* cubic Ge1 P1 V6 (Pm-3, no. 200): DFT-r2SCAN E_hull 13 meV/atom, crystal binding energy relative to isolated atoms 4.96 eV atom⁻¹, density of states at the Fermi energy 0.95 per eV per atom, unenhanced Sommerfeld coefficient γ 17.92 mJ/(mol K²), D_calc 6.68 g/cm³